DFT results

Compound & Space group & Theory & Result \\
\hline
CuNiTe3 & Cmc21, orthorhombic & r²SCAN & mean Cu Bader volume 13.6 Å^3; mean Ni Bader volume 12.9 Å^3; mean Te Bader volume 28.2 Å^3 \\
Hf5C4N & Immm, orthorhombic & r²SCAN & formation energy per atom -1.3 eV atom⁻¹ \\
Ba3RhPd & P21/m, monoclinic & r²SCAN & shear modulus 7.5 GPa; Young modulus 20.4 GPa; Poisson coefficient 0.36; D_calc 6.01 g cm⁻³; incompressibility K 19.0 GPa; universal elastic anisotropy (AU) 3.0 \\
Mg6HgMnO8 & P4/mmm, tetragonal & r²SCAN+U & formation energy per atom -2.4 eV atom⁻¹ \\